Calculated properties

In₃Ga₄N₆As (space group Cm) by DFT-r2SCAN => unit cell volume (Z = 2) 406.8 Å³